Calculated properties

According to DFT-PBEsol, Na2H8AsPO10 [Pm] has a cell volume of 218.2 Å³ and a number of formula units Z of 1.
At the DFT-PBEsol level, LaRu2Si2 [I4/mmm] shows a cell volume (10 atoms) of 173.5 Å³.
According to DFT-r2SCAN, SrPd₃B [Pm3̄m] has a cell volume of 82.80 Å³, a number of atoms in the cell of 5 and a volume per atom of 16.56 Å³.
According to DFT-r2SCAN, La₆NbO₁₂ [R3̄] has a cell volume (hexagonal axes, 57 atoms) of 916.9 Å³ and a volume per atom of 16.09 Å³.
At the DFT-PBEsol level, InGaPAs [P3m1] shows a cell volume (12 atoms) of 287.8 Å³.
At the MS2 level, Zr₂InGa [P4/mmm] shows a cell volume of 79.71 Å³ and a number of formula units Z of 1.
According to DFT-r2SCAN, HfTaGe [P4/nmm] has a cell volume of 109.1 Å³ and a number of formula units Z of 2.
At the DFT-r2SCAN level, AuCu₂Al [Pmmm] shows a cell volume of 54.86 Å³ and a number of atoms in the cell of 4.
At the r2SCAN+rVV10 level, Hf₂TiN [Immm] shows a cell volume (Z = 2) of 128.6 Å³.
According to DFT-r2SCAN, hexagonal gallium(III) sulfide [P6₁] has a cell volume of 656.4 Å³ and a number of formula units Z of 6.
At the optB88-vdW level, Cu₃Ga [Pm3̄m] shows a cell volume of 50.63 Å³ and a number of formula units Z of 1.
At the rev-vdW-DF2 level, BP (boron phosphide) [P6₃/mmc] shows a cell volume of 63.65 Å³ and a number of atoms in the cell of 4.
According to DFT-r2SCAN, Ta₃MoN₄ [P2/m] has a cell volume (8 atoms) of 84.40 Å³.
According to DFT-r2SCAN, Hf₂CdN [P6₃/mmc] has a cell volume (8 atoms) of 134.1 Å³.
According to r2SCAN+D3(BJ)-ATM, SrLaO₄ [Cm] has a cell volume of 191.8 Å³, a number of atoms in the cell of 12 and a volume per atom of 15.98 Å³.
According to DFT-r2SCAN, ZrMnBe₄ [F4̄3m] has a cell volume (24 atoms) of 263.0 Å³.